| Compound | Space group | Case | Theory | Remark | Result |
|---|---|---|---|---|---|
| rutile SnO2 | P42/mnm | Ga on Sn's site next to interstitial H | HSE | - | transition level above valence band (+1/0) 0.27 eV; transition level below conduction band (+1/0) 2.57 eV |
| YIrB | P-6m2 | - | r²SCAN | - | volume 16.6 Å³/atom |
| NiPdZn$_6$ | P4/mmm | - | r²SCAN | - | unscreened plasma energy of free electrons 8.28 eV; least unscreened plasma energy over polarisations 8.19 eV; lowest plasmon 13.59 eV; plasmonic quality −ε1/ε2 at 633 nm 0.22; sunlight absorbed by an opaque piece 27 %; daylight through a 10 nm film 29 % |
| Ba$_7$O$_{16}$PrSr$_8$ | R$\bar{3}$m | - | r2SCAN0 | - | density 5.75 g/cm³; energy above competing phases 49 meV/atom |
| Fe$_{16}$Ga$_7$Hf$_6$ | I4/mmm | - | r²SCAN | the magnetic order is undecided | net magnetic moment 0.00 μB/atom |
| InNbO$_4$ | P2/c | point defect In$_{i}$ | HSE | - | emission width at 300 K (hole capture at charge +2) 0.68 eV |
| Ag5ScF8 | I-4 | - | r2SCAN shifted to the HSE06 gap | - | calculated onset above band gap 0.75 eV; onset of direct absorption at 10 per μm 4.96 eV; direct absorption at 589 nm 0.00 per μm; efficiency of an ideal solar cell 0.5 μm thick by direct absorption 3.6 % |
| CaO$_6$Pb$_2$U | P2$_1$/c | - | r²SCAN | - | nearest neighbours (U–O) 2.01 Å; nearest neighbours (Ca–O) 2.33 Å; nearest neighbours (Pb–O) 2.38 Å |
| GeO$_4$Ti | Cmmm | point defect O$_{i}$ | r2SCAN with HSE06 band edges | further charges may be stable | transition level above valence band (0/-2) 2.58 eV; transition level below conduction band (0/-2) 0.32 eV |
| PtSbV$_6$ | Pm$\bar{3}$ | - | r²SCAN | - | states at the Fermi level per eV per atom of its element (V 3d) 1.10; states at the Fermi level per eV per atom of its element (Pt 5d) 0.34; states at the Fermi level per eV per atom of its element (Sb 5s) 0.016; states at the Fermi level per eV per atom of its element (Sb 5p) 0.14 |
| AgMgSnZr | Pmmm | - | r²SCAN | - | colour CIELAB (L*) 74; colour CIELAB (a*) -1; colour CIELAB (b*) 1; colour CIELAB (C*) 1 |
| AuMn$_4$Ti$_5$ | P4/mmm | point defect V$_{Mn}$[0], 2h site at (0.5, 0.5, 0.29), Mn-rich conditions | r²SCAN | - | unrelaxed formation energy 1.48 eV; change of net moment 0.3 μB |
| GeN$_4$SnZn$_2$ | Pc | - | HSE | - | calculated band gap 2.18 eV |
| Ga$_{10}$Hf$_{11}$ | I4/mmm | - | r²SCAN | - | interband ε2 (0.5 eV) 50; interband ε2 (0.75 eV) 43; interband ε2 (1 eV) 37; interband ε2 (1.25 eV) 34; interband ε2 (1.5 eV) 30; interband ε2 (2 eV) 23 |
| F$_9$Li$_4$V$_2$ | P$\bar{3}$c1 | - | r2SCAN+U | - | mean Bader basin volume (Li) 2.9 Å³; mean Bader basin volume (V) 8.7 Å³; mean Bader basin volume (F) 13.5 Å³ |
| RbInTe2 | I4/mcm | holes | HSE06 with spin–orbit coupling | - | Seebeck coefficient at 900 K (doping 1e+18 per cm³) 687 μV/K; Seebeck coefficient at 900 K (doping 1e+19 per cm³) 489 μV/K; Seebeck coefficient at 900 K (doping 1e+20 per cm³) 295 μV/K; Seebeck coefficient at 900 K (doping 1e+21 per cm³) 116 μV/K |
| C$_{10}$H$_{10}$CuN$_6$O$_6$ | P$\bar{1}$ | - | r2SCAN+rVV10 | - | electron density of states mass 12 m_e; effective density of conduction states at 300 K 1e+21 per cm³; distance to the next conduction band of its spin 0.40 eV; distance to the conduction bottom of the other spin 0.40 eV; hole mass 48 m_e; hole density of states mass 12 m_e |
| Au$_2$S$_3$Te | Cc | - | GGA-PBEsol | - | calculated smallest direct gap 0.770 eV |
| Co$_9$NbTa$_2$ | R$\bar{3}$m | - | r2SCAN with spin–orbit coupling | - | orbital moments (spins along c, Nb) -0.008 μB |
| Na2BiAtO6 | P21/c | - | r²SCAN | - | formation energy -1.07 eV/atom |
| CuGaO3 | R-3m | - | r²SCAN | - | volume 10.1 Å³/atom |
| P4/nmm TaMoN(001) on Pnma Ca2Si(100) | - | - | r2SCAN+rVV10 with HSE06 band edges | this method failed a lab check: a barrier's change between two metals on one substrate | electron barrier 0.275 eV; hole barrier 0.401 eV |
| BiGaO3 | Pcca | - | GW (G0W0 from r2SCAN) | - | calculated band gap 3.52 eV |
| LiSrSb | Pnma | - | strained cells' stresses (r2SCAN+rVV10) | - | longitudinal modulus, as AMSET was given it 76 GPa |